Calculated properties

HSE06 gives interstitial H (H_i) in AgZn2AlS4 (No. 121) a transition level ε(-/+) measured from the VBM of 2.11 eV and a transition level ε(-/+) measured down from the CBM of 0.98 eV. Experiment gives CdS (P63mc) a = 4.135, c = 6.749 Å (hexagonal). r2SCAN-L gives wurtzite CdS (P63mc) a lattice parameter a of 4.175 angstrom and a c-axis length of 6.774 angstrom. LDA predicts that the (001) surface plane of Cu4ZrS4 (No. 121) (5.3 Å thick layer) has a valence band maximum below the vacuum level of 5.34 eV. r2SCAN predicts that BiMgPuO6 (No. 163) has an energy separation to the next valence band of the same spin of 0.00 eV. r2SCAN+U gives Co3Cr4(PO4)6 (P-1) an elastic constant C24 of 7.7 GPa, an elastic constant C25 of -8.2 GPa, an elastic constant C26 of -7.0 GPa, an elastic constant C34 of -4.7 GPa, an elastic constant C35 of -7.2 GPa and an elastic constant C36 of -7.1 GPa. r2SCAN gives La3Cu9In2 (No. 71) an electric field gradient Vzz at In of 7.08 ×10²¹ V/m², an In-site field-gradient asymmetry parameter of 0.58, an In quadrupolar coupling constant CQ (absolute value) of 132 MHz and a frequency of the uppermost In NQR line of 21.4 MHz. HSE06 gives LiTlCaF6 (No. 102) a calculated minimum direct band gap of 5.75 eV, a calculated E_gap with SO coupling of 5.58 eV and a calculated lowest direct energy gap with spin–orbit effects of 5.73 eV. r2SCAN predicts that Li2PaCl6 (No. 136) has a formation energy from the elements of -2.17 eV/atom. r2SCAN predicts that PrPtAl (No. 62) has a G of 28.2 GPa, a Young's modulus of 77.7 GPa, a Poisson's ratio σ of 0.38, a calculated density of 9.44 g/cm3, a hydrostatic bulk modulus of 106 GPa and a universal anisotropic index of 1.1. MACE-MPA-0 (machine-learned potential) predicts that LaCeMn2Al6 (No. 225) (remark: without LO-TO splitting) has a highest optical phonon frequency at Γ of 435 cm-1. Measurements on ZnMoO4 (P2/c) find a band gap of 3.22 eV (wolframite). r2SCAN0+SOC gives wolframite-type ZnMoO4 a calculated Eg^dir of 4.568 eV. MACE-MPA-0 (machine-learned potential) gives ScAgGa (P-6m2) a bulk modulus B of 79 GPa. r2SCAN+rVV10 predicts that Mn2InTiTe5 (P1) has a highest magnetic moment on any atom of 4.32 Bohr magnetons, a saturation magnetization of 0.01 T, a magnitude of the spin polarization at the Fermi level of 33 % and an energy of the lowest non-ferromagnetic order relative to the ferromagnetic state of -213 meV per magnetic atom. r2SCAN gives the (10-10) surface of Ti4ZnN2 (P63/mmc) a work function of 3.68 eV. PBEsol gives HgCdSTe (No. 160) a bulk modulus B of 48 GPa. r2SCAN predicts that Fr3KSe2 (No. 115) has a r2SCAN gap without SOC of 1.63 eV. r2SCAN gives body-centered cubic Mg a formation energy from the elements of 0.03 eV/atom. PBEsol predicts that Ca3STe2 (P-3m1) has an elastic stiffness constant C13 of 31.26 GPa, an elastic stiffness constant C33 of 75.94 GPa, an elastic stiffness constant C44 of 37.33 GPa, a Poisson's ratio (Voigt–Reuss–Hill average) of 0.237, a polycrystalline longitudinal sound velocity of 4.595 km s⁻¹ and a polycrystalline shear wave velocity of 2.696 km s⁻¹. r2SCAN+SOC predicts that V3Mo2Pd (P4/mmm) has a m_orb(Mo) for M ∥ c of -0.004 Bohr magnetons, a m_orb(Pd) for M ∥ c of 0.005 Bohr magnetons, a molybdenum orbital moment m_orb for S ∥ a of -0.004 Bohr magnetons and a palladium orbital moment m_orb for S ∥ a of 0.000 Bohr magnetons. r2SCAN+rVV10 gives LiScBr4 (P2/m) a Sc–Br nearest-neighbor distance of 2.60 angstrom and a Li–Br nearest-neighbor distance of 2.69 angstrom. DD-RSH-CAM gives interstitial H (H_i) in MgCdTe2 (No. 26) a transition level ε(-/+) measured from the VBM of 1.59 eV and a transition level ε(-/+) measured down from the CBM of 1.37 eV. r2SCAN predicts that Zr3Cu4Si4 (Immm) has a λe-ph of 0.46, a percentage of the electron-phonon coupling constant λ from the three lowest branches of 35 %, a superconducting Tc of 0.70 K, an anisotropic superconducting transition temperature of 0.77 K, a McMillan Tc of 0.86 K and a Tc (Allen-Dynes) of 0.87 K. r2SCAN+rVV10 gives Si0.7B0.23Ca0.07O1.34N0.31 glass (remark: a learned potential made the glass; the cells have voids) a longitudinal sound speed cL of 6.27 km s⁻¹ and a transverse acoustic velocity of 3.60 km s⁻¹. r2SCAN gives PdAu5 (No. 65) a formation energy from the elements of -0.07 eV/atom.